Computed values

[r²SCAN+U+rVV10] Ti2Te2O5F5 (space group P21/m): magnetisation μ0M = 0.060 T